Cu1 Nb1 Rh1 Ru1 (#47) was studied in r2SCAN, where its cell volume V (4 atoms) equals 56.04 Å³ and its volume per atom equals 14.01 Å³. O2 Ta1 (#14) was studied in HSE06, where its cell volume (Z = 4) equals 139.9 Å³ and its volume per atom equals 11.66 Å³. Within r2SCAN, Mo2Be3Si (P63/mmc) is found to have a volume of the conventional unit cell of 130.6 Å³, a number of atoms in the cell of 12 and a volume per atom of 10.88 Å³. Cl1 Na1 (#136) was studied in MS1, where its conventional cell volume equals 245.8 Å³ and its number of atoms in the cell equals 8. Within r2SCAN, Ac1 Al1 Ge2 (#164) is found to have a cell volume of 197.4 Å³ and a number of atoms in the cell of 8. Within r2SCAN+rVV10, As1 Hg1 S3 Tl1 (#64) is found to have a unit cell volume of 1203 Å³, a number of atoms in the cell of 48 and a volume per atom of 25.07 Å³. Within r2SCAN, Br2 Cu2 La3 (#164) is found to have a unit cell volume of 190.0 Å³ and a number of formula units Z of 1. Within r2SCAN, Ba1 Cu2 P4 (#139) is found to have a unit cell volume of 265.4 Å³ and a number of formula units Z of 2. Within CAM-B3LYP+SOC, Cd1 Pb2 Se2 Te1 (#164) is found to have a volume of the unit cell of 175.9 Å³, a number of atoms in the cell of 6 and a volume per atom of 29.32 Å³. Within PBEsol, TaMoCN (R3m) is found to have a cell volume (hexagonal axes) of 127.7 Å³ and a number of formula units Z of 3. Within PBEsol, Cl6 Fe1 K1 Y1 (#149) is found to have a volume of the conventional unit cell of 256.4 Å³ and a number of atoms in the cell of 9. Hf1 Te3 U1 (#63) was studied in PBE, where its unit cell volume (Z = 4) equals 588.2 Å³ and its volume per atom equals 29.41 Å³. orthorhombic LaScO3 (Pnma) was studied in LDA, where its volume of the unit cell equals 256.0 Å³ and its number of formula units Z equals 4. Mn3MoN4 (P-3m1) was studied in r2SCAN, where its cell volume V (Z = 2) equals 153.4 Å³ and its volume per atom equals 9.590 Å³. Within r2SCAN+SOC, Ir3 Ru3 V2 (#166) is found to have a conventional cell volume (hexagonal axes, 24 atoms) of 327.0 Å³. B1 O1 Ti3 (#31) was studied in r2SCAN, where its conventional cell volume (Z = 8) equals 464.4 Å³. Within r2SCAN+rVV10, C6H24I2N4O2 (P21/c) is found to have a unit-cell volume of 714.4 Å³ and a number of atoms in the cell of 76. Within r2SCAN+rVV10, Cs1 K1 Nb2 Se6 (#8) is found to have a volume of the unit cell of 576.4 Å³ and a number of formula units Z of 2. O8 Tl1 V3 (#11) was studied in r2SCAN, where its unit-cell volume equals 327.8 Å³ and its number of formula units Z equals 2. In4 Pd2 Sc3 (#174) was studied in PET-OMAD-S (machine-learned potential), where its unit cell volume equals 179.4 Å³ and its number of atoms in the cell equals 9. ScTiCo2 (P4/mmm) was studied in r2SCAN, where its unit-cell volume equals 57.36 Å³, its number of formula units Z equals 1 and its volume per atom equals 14.34 Å³. Within PBE+D3, Cs2SnGeBrCl5 (Pmmm) is found to have a unit cell volume of 333.5 Å³ and a number of formula units Z of 1. Within PBEsol, AgInSe2 (R-3m) is found to have a volume of the unit cell (hexagonal axes, 12 atoms) of 260.2 Å³. BaSe2S (P21) was studied in r2SCAN+rVV10, where its unit cell volume (8 atoms) equals 214.3 Å³.